crystal, symmetry, method, remark, result
YCuS2, "R-3m, #166", DFT-PBE, -, conventional cell volume (hexagonal axes) 309.8 Å³; number of atoms in the cell 12
MnCoPtNi, Pmmm, PET-OMat-S (machine-learned potential), -, cell volume V 50.07 Å³; number of formula units Z 1
ordered Sn0.75Ge0.25Te, "R3m, #160", DFT-PBEsol, -, conventional cell volume (hexagonal axes) 727.7 Å³; number of atoms in the cell 24
zinc molybdate, "R-3, #148", r²SCAN+D4, -, "volume of the conventional unit cell (hexagonal axes, Z = 6) 490.3 Å³"
Ag2S3O6, C2/c, r²SCAN+rVV10, -, unit cell volume 637.1 Å³; number of atoms in the cell 44
YPd3Ga4, P4/mmm, DFT-r2SCAN, -, cell volume (8 atoms) 144.7 Å³
LiMn2AlO6, "R3, #146", r²SCAN+U, -, volume of the unit cell (hexagonal axes) 267.9 Å³; number of atoms in the cell 30
Fe4Sb4SeS3, P1, DFT-HSE06, -, conventional cell volume 197.7 Å³; number of formula units Z 1; volume per atom 16.48 Å³
GeAs2O7, "P21, #4", r²SCAN+rVV10, -, cell volume 257.6 Å³; number of formula units Z 2
LuTiGe4, "Amm2, #38", DFT-PBEsol, doubtful: it relaxed to a cell whose proportions differ from the given one's by over 8%, unit cell volume 209.1 Å³; number of formula units Z 2
HgZnTi5N4, P3m1, DFT-r2SCAN, -, volume of the conventional unit cell 128.6 Å³; number of atoms in the cell 11
YCd2Al2, "I4/mmm, #139", DFT-r2SCAN, -, unit cell volume (Z = 2) 215.5 Å³; volume per atom 21.55 Å³